Simulation summary

With r2SCAN meta-GGA, we obtain for Cs2CdP2O7 (No. 15) a magnetization M of 0.0 μB/atom.